First-principles data

Compound; Symmetry; Theory; Result
copper palladium fluoride CuPdF4; P21/c; DFT (r2SCAN); "volume of the conventional unit cell 156.8 Å³; number of atoms in the cell 12"
PrRh2IrB2; Cmmm; r²SCAN+rVV10; "unit cell volume 162.4 Å³; number of formula units Z 2"
tantalum(V) oxide (Ta2O5); I4/mmm; WC; "unit cell volume 263.0 Å³; number of formula units Z 2"
cesium trichlorovanadate(II) (CsVCl3); P63/mmc; r²SCAN+rVV10; "cell volume V 264.6 Å³; number of formula units Z 2"
strontium lead zirconium oxide SrPbZr2O6; P4/mmm; DFT (r2SCAN); unit cell volume (10 atoms) 143.5 Å³
Ba2TaSbO6; R3; DFT (r2SCAN); "volume of the conventional unit cell (hexagonal axes) 485.4 Å³; number of formula units Z 3; volume per atom 16.18 Å³"
alpha′-CoFe; -; MACE-MPA-0 (machine-learned potential); "cell volume 23.32 Å³; number of formula units Z 1; volume per atom 11.66 Å³"
rhombohedral Sb; R-3m; SCAN; "unit cell volume (hexagonal axes) 179.8 Å³; number of atoms in the cell 6; volume per atom 29.96 Å³"
AgAsTeO6; P-31c; DFT (r2SCAN); "cell volume (Z = 2) 231.7 Å³; volume per atom 12.87 Å³"
strontium indium phosphide Sr4In2P; I41/amd; DFT (r2SCAN); unit-cell volume (Z = 4) 1051 Å³
Cs2PtI2Br2; Pmm2; DFT (PBEsol); "cell volume V (7 atoms) 310.8 Å³; volume per atom 44.40 Å³"
fcc iridium; -; DFT (PBEsol); unit cell volume (4 atoms) 56.20 Å³
intermetallic Ni3Cu5; P4mm; DFT (r2SCAN); "unit cell volume (Z = 1) 88.24 Å³; volume per atom 11.03 Å³"
Ca2MgO2Br2; P21/m; r²SCAN+rVV10; volume of the unit cell (14 atoms) 315.4 Å³
strontium indium zirconium nitride SrIn2ZrN4; P3m1; DFT (r2SCAN); "volume of the unit cell (80 atoms) 1206 Å³; volume per atom 15.08 Å³"
Ge2SeS; R3m; hybrid DFT (HSE06); "unit cell volume (hexagonal axes) 269.3 Å³; number of formula units Z 3"